Task: estimate the PET-OMat-S (machine-learned potential) result for HfZr2N3 (space group Immm).
Answer: volume of the conventional unit cell 143.7 Å³, number of atoms in the cell 12 and volume per atom 11.98 Å³

Q: What does r²SCAN give for MgFeIr (space group Imma)?
A: The cell volume V (Z = 4) is 184.6 Å³ and the volume per atom is 15.38 Å³.

Q: What does r²SCAN+SOC give for AuPb (space group P63/mmc)?
A: The volume of the unit cell is 100.6 Å³, the number of formula units Z is 2 and the volume per atom is 25.16 Å³.

Q: What does r²SCAN give for tetragonal Ag4WO4 (space group #139)?
A: The cell volume (Z = 2) is 255.6 Å³.

Task: estimate the PET-OMat-S (machine-learned potential) result for tetragonal Y3ScAu4 (space group #123).
Answer: volume of the unit cell 179.6 Å³ and number of formula units Z 1

Q: What does r²SCAN+U give for triclinic Fe15MoO24 (space group #1)?
A: The unit-cell volume (40 atoms) is 434.0 Å³ and the volume per atom is 10.85 Å³.

Task: estimate the r²SCAN+U+rVV10 result for orthorhombic TiW2O7 (space group #55).
Answer: unit cell volume 238.2 Å³, number of atoms in the cell 20 and volume per atom 11.91 Å³

Q: What does r²SCAN give for orthorhombic RuOBr2 (space group #71)?
A: The unit cell volume is 174.0 Å³, the number of atoms in the cell is 8 and the volume per atom is 21.75 Å³.

Q: What does r²SCAN+SOC give for MgV4InN2 (space group P-6m2)?
A: The volume of the unit cell (8 atoms) is 103.3 Å³.

Q: What does PET-OMAD-S+D3(BJ) (machine-learned potential) give for monoclinic LiBiCl4 (space group #12)?
A: The volume of the unit cell is 286.3 Å³ and the number of atoms in the cell is 12.

Q: What does r²SCAN give for Cd3Se2Te (space group P3m1)?
A: The unit cell volume (12 atoms) is 371.1 Å³.

Task: estimate the PBEsol result for orthorhombic Ge2ZrTiO8 (space group #21).
Answer: cell volume V 281.3 Å³ and number of formula units Z 2